{"compound": "cyanospinel potassium tetracyanocadmate", "method": "HSE06+D3", "cell volume V (88 atoms) [Å³]": 2088, "volume per atom [Å³]": 23.73}
{"compound": "tetragonal MgZn2O3", "space_group": "I-4m2, #119", "method": "SevenNet-l3i5 (machine-learned potential)", "unit cell volume [Å³]": 148.0, "number of atoms in the cell": 12}